Simulation summary

Calculations on HfIrGa2 (space group Cmcm) with r²SCAN yield a spectral extent of optical hyperbolicity of 0.00 eV and a ⟨ε_2^inter⟩ (800–2500 nm) of 24.
Calculations on Sc2Ag (space group Cmcm) with r²SCAN yield a spectral extent of optical hyperbolicity of 0.00 eV and a ⟨ε_2^inter⟩ (800–2500 nm) of 29.
With r²SCAN, we obtain for HfN2Ti (space group R-3m) a spectral extent of optical hyperbolicity of 0.00 eV and a ⟨ε_2^inter⟩ (800–2500 nm) of 22.
With r²SCAN, we obtain for Sm-type Gd a spectral extent of optical hyperbolicity of 0.00 eV and a ⟨ε_2^inter⟩ (800–2500 nm) of 31.
With r²SCAN, we obtain for GeNi5P2 (space group Immm) a spectral extent of optical hyperbolicity of 0.00 eV and a ⟨ε_2^inter⟩ (800–2500 nm) of 41.
Calculations on Zr3IrGa3 (space group Cmcm) with r²SCAN yield a spectral extent of optical hyperbolicity of 0.00 eV and a ⟨ε_2^inter⟩ (800–2500 nm) of 38.
Calculations on Rh4TiZn2Zr (space group P4/mmm) with r²SCAN yield a spectral extent of optical hyperbolicity of 0.00 eV and a ⟨ε_2^inter⟩ (800–2500 nm) of 46.
Calculations on AlMg2Ru (space group P4mm) with r²SCAN yield a spectral extent of optical hyperbolicity of 0.00 eV and a ⟨ε_2^inter⟩ (800–2500 nm) of 16.
Calculations on Hf5Co2Au (space group I4/mcm) with r²SCAN yield a spectral extent of optical hyperbolicity of 0.00 eV and a ⟨ε_2^inter⟩ (800–2500 nm) of 39.
Calculations on Au3InLa2 (space group Fmmm) with r²SCAN yield a spectral extent of optical hyperbolicity of 0.00 eV and a ⟨ε_2^inter⟩ (800–2500 nm) of 38.
Calculations on Ba6Br5Ga (space group C2/m) with r²SCAN+rVV10 yield a spectral extent of optical hyperbolicity of 0.00 eV and a ⟨ε_2^inter⟩ (800–2500 nm) of 9.7.
With r²SCAN, we obtain for NdNiC2 (space group Amm2) a spectral extent of optical hyperbolicity of 0.40 eV and a ⟨ε_2^inter⟩ (800–2500 nm) of 6.4.
Calculations on Au4BaLa (space group I-4m2) with r²SCAN yield a spectral extent of optical hyperbolicity of 0.00 eV and a ⟨ε_2^inter⟩ (800–2500 nm) of 29.
Calculations on LaRh2Pd3 (space group Cmmm) with r²SCAN yield a spectral extent of optical hyperbolicity of 0.00 eV and a ⟨ε_2^inter⟩ (800–2500 nm) of 41.
Calculations on CuGaPdSr (space group R3m) with r²SCAN yield a spectral extent of optical hyperbolicity of 0.28 eV and a ⟨ε_2^inter⟩ (800–2500 nm) of 11.
With r²SCAN, we obtain for Ca3Pt2Zn9 (space group Immm) a spectral extent of optical hyperbolicity of 0.00 eV and a ⟨ε_2^inter⟩ (800–2500 nm) of 48.